trigonal Al2EuGe2 (P-3m1, #164) by HSE -> mean density of states in a window of roughly ±0.4 eV centred on E_F 0.113 states/eV per atom, near-E_F spin polarization 44.73 %, largest local spin magnetic moment μ_spin 6.925 Bohr magnetons
rhombohedral Hf4C2TeSe (R3m, #160), superlattice with 1/1 periodicity by HSE03 -> mean density of states in a window of roughly ±0.4 eV centred on E_F 0.139 states/eV per atom
orthorhombic CdZnPt4Ca4 (Pmmn, #59), superlattice with 2/2 periodicity by GGA-PBEsol -> mean density of states in a window of roughly ±0.4 eV centred on E_F 0.394 states/eV per atom
cubic Co2Np (Fd-3m, #227), neutral Np vacancy (VNp), 24-atom supercell by r²SCAN (remark: doubtful) -> mean density of states in a window of roughly ±0.4 eV centred on E_F 1.336 states/eV per atom, near-E_F spin polarization 69.64 %, total spin moment m_s of the cell 10.2 Bohr magnetons, largest local spin magnetic moment μ_spin 3.803 Bohr magnetons
CuAl2-type In2Ag, Li incorporated on the In sublattice (LiIn), 1/16 substitution by GGA-PBEsol -> mean density of states in a window of roughly ±0.4 eV centred on E_F 0.378 states/eV per atom
tetragonal SnCo2Hf (P42/mmc, #131), antiferromagnetic order between adjacent (110) planes by GGA-PBEsol -> mean density of states in a window of roughly ±0.4 eV centred on E_F 0.893 states/eV per atom, largest local spin magnetic moment μ_spin 0.000 Bohr magnetons, energy relative to the ferromagnetically initialized state -1.10 meV per Co atom
CaFe2SiP (I4mm) by HSEsol -> mean density of states in a window of roughly ±0.4 eV centred on E_F 0.491 states/eV per atom
Ag2HgSnSe2Te2 (Fmm2), Bi substituting for Hg, 1 in 4 by HSE -> mean density of states in a window of roughly ±0.4 eV centred on E_F 0.108 states/eV per atom
rhombohedral TaLu6O12 (R-3, #148) by vdW-DF2 -> mean density of states in a window of roughly ±0.4 eV centred on E_F 0.476 states/eV per atom
monoclinic Ti2Hf2Se7Te (Pm, #6) by SCAN+rVV10 -> mean density of states in a window of roughly ±0.4 eV centred on E_F 0.275 states/eV per atom
cubic Ge3As4 (I-43d, #220), lattice fixed to that of Zr3As4 by HSE -> mean density of states in a window of roughly ±0.4 eV centred on E_F 0.272 states/eV per atom
Ni2Si3 (P63/mmc), Al substituting for Ni, 1 in 12 by HSE -> mean density of states in a window of roughly ±0.4 eV centred on E_F 0.218 states/eV per atom
Ta5VCN5 (P3m1), neutral C-on-N antisite (site 1 of 5), 48-atom cell by GGA-PBEsol -> mean density of states in a window of roughly ±0.4 eV centred on E_F 0.346 states/eV per atom
trigonal Al5Si (P31m, #157), Ga incorporated on the Si sublattice (GaSi), 1/12 substitution by HSE -> mean density of states in a window of roughly ±0.4 eV centred on E_F 0.385 states/eV per atom
Ta3Se (Pm-3n) by HSE -> mean density of states in a window of roughly ±0.4 eV centred on E_F 0.398 states/eV per atom
orthorhombic GaPd6Zr (Cmmm, #65), P4/mmm-ordered by HSE -> mean density of states in a window of roughly ±0.4 eV centred on E_F 0.210 states/eV per atom
tetragonal Rh2SrSiGe (I4mm, #107) by GAM -> mean density of states in a window of roughly ±0.4 eV centred on E_F 0.394 states/eV per atom
rhombohedral Al3ZnScHf (R3m, #160) by r²SCAN -> mean density of states in a window of roughly ±0.4 eV centred on E_F 0.570 states/eV per atom, mixing energy relative to Sc2ZnAl3 and Hf2ZnAl3 in the R-3m structure 23.74 meV atom⁻¹
TaV2Rh3Ni6 (C2/m) by DFT-LDA -> mean density of states in a window of roughly ±0.4 eV centred on E_F 0.911 states/eV per atom
orthorhombic PtPdYb2Sb2 (Pmn21, #31), superlattice with 2/2 periodicity by GGA-PBEsol -> mean density of states in a window of roughly ±0.4 eV centred on E_F 5.443 states/eV per atom, G_H 36.91 GPa, polycrystalline Young's modulus (Hill) 97.58 GPa, Poisson's ratio from the Hill-averaged bulk and shear moduli 0.322, speed of sound (longitudinal, polycrystalline) 3.625 km s⁻¹, S-wave velocity of the polycrystalline material 1.858 km s⁻¹
tetragonal AlZnFe2 (I4/mmm, #139), antiferromagnetic order between adjacent (110) planes by HSE -> mean density of states in a window of roughly ±0.4 eV centred on E_F 0.461 states/eV per atom, near-E_F spin polarization 31.05 %, largest local spin magnetic moment μ_spin 3.147 Bohr magnetons
orthorhombic Rh25Zr2 (Immm, #71), small pair separation by TM -> mean density of states in a window of roughly ±0.4 eV centred on E_F 1.245 states/eV per atom
monoclinic NiSi2P3 (Cm, #8) by DFT-LDA -> mean density of states in a window of roughly ±0.4 eV centred on E_F 0.298 states/eV per atom
La2PtSe (P63/mmc) by r²SCAN -> mean density of states in a window of roughly ±0.4 eV centred on E_F 0.633 states/eV per atom
MoRu3Al2 (P4/mmm) by r2SCAN+SOC -> mean density of states in a window of roughly ±0.4 eV centred on E_F 0.585 states/eV per atom
V4W5 (I4/mmm), Ti substituting for V, 12.5% Ti by HSE -> mean density of states in a window of roughly ±0.4 eV centred on E_F 0.670 states/eV per atom
cubic SmN (Fm-3m, #225) by r²SCAN (remark: doubtful: the cells may be in different spin or electronic states, so their differences needn't come from the stated change) -> mean density of states in a window of roughly ±0.4 eV centred on E_F 1.694 states/eV per atom
MgRh3Zn2O8 (R-3m), neutral Rh vacancy, 28-atom cell by optB88-vdW -> mean density of states in a window of roughly ±0.4 eV centred on E_F 0.572 states/eV per atom
tetragonal Sn2Ru (I4/mcm, #140) by GGA-PBEsol -> mean density of states in a window of roughly ±0.4 eV centred on E_F 0.673 states/eV per atom, G_H 69.67 GPa, polycrystalline Young's modulus (Hill) 178.6 GPa, elastic stiffness coefficient c11 235.8 GPa, elastic stiffness coefficient c12 89.10 GPa, elastic stiffness coefficient c13 89.22 GPa
orthorhombic Co3NiSr4 (Pmm2, #25) by r²SCAN -> mean density of states in a window of roughly ±0.4 eV centred on E_F 0.679 states/eV per atom, near-E_F spin polarization -39.99 %, largest local spin magnetic moment μ_spin 1.642 Bohr magnetons
rhombohedral LiRu2Mn (R-3m, #166), 6 GPa by TASK -> mean density of states in a window of roughly ±0.4 eV centred on E_F 0.898 states/eV per atom, largest local spin magnetic moment μ_spin 2.899 Bohr magnetons
orthorhombic NiCo3Pd2Ir2Si4 (Fmm2, #42) by GGA-PBEsol -> mean density of states in a window of roughly ±0.4 eV centred on E_F 0.934 states/eV per atom, G_H 77.90 GPa, polycrystalline Young's modulus (Hill) 211.0 GPa, ω_max(Γ) of the simulation cell 444.9 cm⁻¹, mixing energy relative to IrPdNi2Si2 and IrPdCo2Si2 in the P4mm structure 2.705 meV atom⁻¹, Poisson's ratio from the Hill-averaged bulk and shear moduli 0.354